According to r²SCAN+rVV10, Eu3SnI8 (P1, no. 1) has a unit cell volume (Z = 1) of 479.3 Å³ and a volume per atom of 39.94 Å³.

At the MACE-MPA-0 (machine-learned potential) level, ScMn3Au12 (P4/mmm, no. 123) (remark: not the ground state) shows a volume of the unit cell (Z = 1) of 284.3 Å³ and a volume per atom of 17.77 Å³.

At the DFT (PBE) level, MgHfO3 (C2/m, no. 12) shows a conventional cell volume (20 atoms) of 257.9 Å³.

At the vdW-DF-C09 level, zinc-blende ZnSe (F-43m) shows a cell volume (8 atoms) of 185.7 Å³.

According to DFT (r2SCAN), GdNiIn5 (P4/mmm, no. 123) has a cell volume of 157.1 Å³, a number of atoms in the cell of 7 and a volume per atom of 22.44 Å³.

According to DFT (PBE), TiPt3 (Pmmn) has a unit cell volume (8 atoms) of 123.4 Å³ and a volume per atom of 15.42 Å³.

At the r²SCAN-L level, NbAlF3 (Pm-3m, no. 221) shows a unit cell volume (Z = 1) of 77.26 Å³ and a volume per atom of 15.45 Å³.

According to r²SCAN+rVV10, BaPtI (Pnma) has a unit-cell volume of 409.6 Å³, a number of formula units Z of 4 and a volume per atom of 34.13 Å³.